Simulation summary

B2 NiMn; DFT (LDA); unit-cell volume (2 atoms): 22.60 Å³
CdZn₄Te₅ (I4̄m2); DFT-PBE; unit-cell volume: 616.1 Å³; number of atoms in the cell: 20
FeV₂O₆ (C2/c); r²SCAN+U; unit-cell volume (Z = 4): 490.7 Å³
Ti₄Fe₃Pd (P4/mmm); DFT-r2SCAN; unit-cell volume: 112.4 Å³; number of formula units Z: 1; volume per atom: 14.05 Å³
CuPd₄Se₈ (F4̄3m); DFT-r2SCAN; unit-cell volume: 1129 Å³; number of atoms in the cell: 52
Mg6ZnO7 (I4/mmm); rigid-ion Morse (force field); unit-cell volume: 264.9 Å³; number of atoms in the cell: 28
Ta3Se2 (I4/mmm); DFT-r2SCAN; unit-cell volume: 201.1 Å³; number of formula units Z: 2
Mn₃CoP₃ (Cmc2₁); r²SCAN+rVV10; unit-cell volume (Z = 20): 1803 Å³
Hf2ON2 (P1); DFT-HSE06; unit-cell volume (Z = 8): 508.0 Å³; volume per atom: 12.70 Å³
cubic RbCdF3 (Pm-3m); DFT-r2SCAN; unit-cell volume (5 atoms): 86.10 Å³
SnWO4 (C2/c); DFT-HSE06; unit-cell volume (Z = 4): 371.0 Å³
NiSi2 (Fm-3m); DFT-PBE; unit-cell volume: 162.1 Å³; number of formula units Z: 4